First-principles data

r²SCAN+rVV10, harmonic run on KI2O5F in Pc finished: band-edge frequency ratio f_upper/f_lower of the first phononic bandgap calculated with r2SCAN (1 if no gap exists) = 1.05, zero-point energy (r2SCAN) = 56.0 meV per atom, phonon entropy at 298 K calculated with r2SCAN = 248.4 J/(mol K)
GGA-PBEsol run on CdMg2 in Cmcm finished: linear CTE α_avg (300 K) = 25.05 ppm/K, heat-capacity-weighted average of the mode Grüneisen parameters at 300 K = 1.810, Cp(300 K) = 74.73 J/(mol K), entropy S at T = 298.15 K = 110.97 J/(mol K)
PBEsol, quasi-harmonic to first order, at constant pressure, with the electrons' part, if any run on SrBa in Pm-3m finished: isobaric heat capacity Cp at 300 K (PBEsol) = 52.6 J/(mol K)
a learned potential, harmonic, on a structure that the potential relaxed and DFT didn't run on Pt3CaAs in P4/nmm, element: Pt finished: first phononic band gap edge ratio from a machine-learned interatomic potential (upper/lower, 1 when there is no gap) = 1.29, zero-point energy from a machine-learned potential = 26.4 meV per atom, harmonic lattice entropy at 298 K from ML force field phonons = 192.5 J/(mol K), platinum phonon band centre from a machine-learned interatomic potential = 109 cm⁻¹, one-dimensional root-mean-square displacement of platinum at 298 K (MLIP) = 0.077 Å